Computed values

Q: What does r2SCAN give for D03 Fe3Ga?
A: The density is 8.10 g/cm³, the energy above competing phases is 65 meV/atom, the cohesive energy is 4.27 eV/atom and the states at Fermi level is 1.19 per eV per atom.

Task: estimate the r2SCAN result for the yttrium indium oxide YIn3O6 (space group C2).
Answer: density 6.48 g/cm³, energy above competing phases 20 meV/atom and cohesive energy 5.17 eV/atom

Task: estimate the r2SCAN result for the cobalt nitride Co8N (space group Fm-3m).
Answer: density 8.75 g/cm³, energy above competing phases 86 meV/atom, cohesive energy 4.65 eV/atom and states at Fermi level 0.77 per eV per atom

Task: estimate the r2SCAN result for the magnesium gold antimonide MgAu6Sb (space group P4/mmm) (remark: elastically unstable).
Answer: density 14.9 g/cm³

Task: estimate the r2SCAN result for Zr6Ta3Ir2Rh intermetallic (space group Cmmm).
Answer: density 11.50 g/cm³, mean distance to the nearest neighbour 2.877 Å, lattice constant a 4.673 Å, lattice constant b 14.01 Å, lattice constant c 6.958 Å and mean distance from Rh to its 8 nearest neighbours 2.852 Å

Q: What does r2SCAN give for the calcium rhodium platinum boride Ca2Rh4PtB4 (space group Fmmm)?
A: The density is 8.02 g/cm³, the energy above competing phases is -17 meV/atom, the cohesive energy is 5.85 eV/atom and the states at Fermi level is 0.10 per eV per atom.

Q: What does r2SCAN+rVV10 give for a-(Y2O3)0.369(Ta2O5)0.197(TiO2)0.361(Sc2O3)0.074 (remark: a learned potential made the glass)?
A: The density is 5.79 g/cm³.

Q: What does r2SCAN+rVV10 give for a-Si0.69Sr0.31O0.52N0.78 (remark: a learned potential made the glass)?
A: The density is 3.497 g/cm³, the Young's modulus is 122.358 GPa, the mean coordination of the cations is 4.912, the mean bond length is 2.138 Å and the formation energy is -1.960 eV/atom.

Task: estimate the r2SCAN+rVV10 result for AgSbTe3 (space group C2/m).
Answer: density 6.63 g/cm³, energy above competing phases 60 meV/atom, cohesive energy 2.73 eV/atom and states at Fermi level 0.11 per eV per atom

Q: What does r2SCAN+U give for the indium chromium oxide InCrO2 (space group R-3m)?
A: The density is 6.53 g/cm³.

Q: What does r2SCAN give for chalcopyrite CuInSe2 (space group I-42d)?
A: The density is 5.68 g/cm³, the energy above competing phases is -35 meV/atom, the cohesive energy is 3.40 eV/atom and the states at Fermi level is 0.00 per eV per atom.
When it is measured, the density is 5.65 g/cm³ (chalcopyrite) and the cohesive energy is 3.239 eV per atom (mass spectrometry).

Task: estimate the r2SCAN result for the scandium aluminum nitride Sc4AlN3 (space group P6_3/mmc).
Answer: density 3.76 g/cm³, energy above competing phases 38 meV/atom, cohesive energy 5.99 eV/atom and states at Fermi level 0.25 per eV per atom